Computed values

At the r2SCAN + SOC level, BaSbS2F in P4/nmm shows a band gap E_g including spin-orbit coupling (r2SCAN) of 0.38 eV. At the r2SCAN + SOC level, Rb5CuP2 in P63/mmc shows a band gap E_g including spin-orbit coupling (r2SCAN) of 0.42 eV. According to r2SCAN + SOC, C6HF3N4 in P212121 has a band gap E_g including spin-orbit coupling (r2SCAN) of 3.60 eV. According to r2SCAN + SOC, AuICl6 in P-1 has a band gap E_g including spin-orbit coupling (r2SCAN) of 0.88 eV. According to r2SCAN + SOC, Rb3TlO3 in P21/c has a band gap E_g including spin-orbit coupling (r2SCAN) of 1.95 eV. According to r2SCAN + SOC, βII-Li2ZnSiO4 has a band gap E_g including spin-orbit coupling (r2SCAN) of 4.63 eV. According to r2SCAN + SOC, RbMgSn in C2/m has a band gap E_g including spin-orbit coupling (r2SCAN) of 0.26 eV. According to r2SCAN + SOC, K2AgAs in Cmcm has a band gap E_g including spin-orbit coupling (r2SCAN) of 1.48 eV. At the r2SCAN + SOC level, KAgBiCl5 in C2/c shows a band gap E_g including spin-orbit coupling (r2SCAN) of 2.26 eV. At the r2SCAN + SOC level, HfGeBr6 in C2/m shows a band gap E_g including spin-orbit coupling (r2SCAN) of 2.50 eV. At the r2SCAN + SOC level, elpasolite Rb2KGaF6 in Fm-3m shows a band gap E_g including spin-orbit coupling (r2SCAN) of 7.10 eV. At the r2SCAN + SOC level, BaGeOF4 in Pbcm shows a band gap E_g including spin-orbit coupling (r2SCAN) of 5.06 eV.